DFT results

formula; symmetry; functional; remark; result
LaMg4Zn; P-6m2; revTPSS; -; "conventional cell volume (Z = 1) 142.9 Å³; volume per atom 23.81 Å³"
Pt₂FeAl; P4/mmm; r²SCAN; -; "conventional cell volume 56.28 Å³; number of formula units Z 1"
YPdAs; P-62m; r²SCAN; -; "conventional cell volume 174.1 Å³; number of formula units Z 3"
BaPbHf₂O₆; Fm3̄m; HSE; -; "conventional cell volume 573.2 Å³; number of formula units Z 4; volume per atom 14.33 Å³"
elemental sulfur; P3₁21; GGA-PBEsol; -; conventional cell volume (3 atoms) 74.77 Å³
trilithium vanadate; P4̄3m; LDA+U; -; "conventional cell volume 79.63 Å³; number of atoms in the cell 8"
thortveitite-type indium pyrosilicate; -; r2SCAN+rVV10; -; "conventional cell volume 261.8 Å³; number of atoms in the cell 22; volume per atom 11.90 Å³"
Mo₂SSe₂Te; Pm; r2SCAN+D3(BJ); -; "conventional cell volume (6 atoms) 126.7 Å³; volume per atom 21.12 Å³"
GaAl₂PSb₂; Cm; GGA-PBEsol; -; "conventional cell volume 309.6 Å³; number of atoms in the cell 12"
RbFeHfF₇; Amm2; r²SCAN; -; "conventional cell volume (20 atoms) 293.0 Å³; volume per atom 14.65 Å³"
Al₂GaPAs₂; P1; GGA-PBE; -; conventional cell volume (Z = 3) 410.1 Å³
CsNpS₂; P6₃/mmc; r2SCAN+rVV10; -; conventional cell volume (8 atoms) 242.9 Å³
Cu2HgIn2Se5; Cm; PET-OMAD-S (machine-learned potential); -; conventional cell volume (20 atoms) 499.3 Å³
Ir₂NbGa; P4/nmm; r²SCAN; -; "conventional cell volume (Z = 2) 122.4 Å³; volume per atom 15.30 Å³"
TaMoRu₃Ag₃; P6̄m2; GGA-PBEsol; -; conventional cell volume (Z = 1) 120.2 Å³
Ir₄MgCd₂Si; Amm2; MACE-MPA-0 (machine-learned potential); doubtful: it relaxed to a cell whose proportions differ from the given one's by over 8%; "conventional cell volume 497.0 Å³; number of formula units Z 4; volume per atom 15.53 Å³"